Calculated properties

Ra3BaN4H4 in No. 107 by r2SCAN meta-GGA -> crystal density 6.45 g/cc, energy relative to competing phases 2 meV/atom, cohesive energy Ec 3.54 eV atom⁻¹
NaCaCr2O6 in No. 7 by r²SCAN+U -> crystal density 3.88 g/cc, energy relative to competing phases 156 meV/atom
HgCd(SCN)4 in No. 82 by r2SCAN meta-GGA -> crystal density 3.16 g/cc, energy relative to competing phases 306 meV/atom, cohesive energy Ec 4.35 eV atom⁻¹ [measured: density = 3.3 g/cm³ (single crystal, measured density)]
LuAl3Se6 in No. 12 by r²SCAN+rVV10 -> crystal density 4.77 g/cc, energy relative to competing phases 40 meV/atom, cohesive energy Ec 4.43 eV atom⁻¹
V2TcRu in No. 225 by r2SCAN meta-GGA -> crystal density 9.27 g/cc, energy relative to competing phases 5 meV/atom, cohesive energy Ec 5.86 eV atom⁻¹, D(EF) 0.82 per eV per atom
Ta3WC3 in No. 160 by r²SCAN+rVV10 -> crystal density 15.16 g/cc, energy relative to competing phases 42 meV/atom, cohesive energy Ec 8.65 eV atom⁻¹, D(EF) 0.26 per eV per atom
Fe2TiSi in No. 225 by r2SCAN meta-GGA -> crystal density 6.93 g/cc, energy relative to competing phases -37 meV/atom, cohesive energy Ec 5.20 eV atom⁻¹
Np3Ni4Ge4 in Immm by r2SCAN meta-GGA -> crystal density 10.87 g/cc, cohesive energy Ec 4.86 eV atom⁻¹, D(EF) 0.78 per eV per atom
NaPF6 in No. 148 by r2SCAN meta-GGA -> crystal density 2.76 g/cc, energy relative to competing phases -126 meV/atom, cohesive energy Ec 4.18 eV atom⁻¹ [measured: NaPF6 (Fm-3m): density = 2.369 g/cm³ (298 K)]
TiNiSi in P63mc by r2SCAN meta-GGA -> crystal density 5.38 g/cc, energy relative to competing phases 72 meV/atom, cohesive energy Ec 5.46 eV atom⁻¹
HfTiN2 in No. 129, 2 + 2 superlattice by DFT (PBEsol) -> crystal density 10.07 g/cc, mean NN distance 2.104 Å, a 3.099 Å, unit cell dimension c 8.734 Å, Hf–neighbour distance averaged over the 6 closest atoms 2.204 Å, Ti–neighbour distance averaged over the 6 closest atoms 2.174 Å
Ni4Si8H in No. 99, no spin by r2SCAN meta-GGA -> crystal density 4.77 g/cc, cohesive energy Ec 4.67 eV atom⁻¹, D(EF) 0.33 per eV per atom
CeIr3B2 in No. 191 by r2SCAN meta-GGA -> crystal density 15.04 g/cc, cohesive energy Ec 7.04 eV atom⁻¹, D(EF) 0.37 per eV per atom
tetragonal SnF2 by r²SCAN+rVV10 -> crystal density 5.00 g/cc, energy relative to competing phases 9 meV/atom, cohesive energy Ec 4.18 eV atom⁻¹ [measured: SnF2 (C2/c): cohesive energy = 3.81 eV per atom (heats of formation); SnF2 (monoclinic, C2/c): density = 4.85 g/cm³]
TaNbB2O8 in No. 119 by r2SCAN meta-GGA -> crystal density 6.61 g/cc, energy relative to competing phases 0 meV/atom, cohesive energy Ec 6.99 eV atom⁻¹
KZrSnF7 in Cmcm by r²SCAN+rVV10 -> crystal density 3.66 g/cc, energy relative to competing phases 90 meV/atom, cohesive energy Ec 5.02 eV atom⁻¹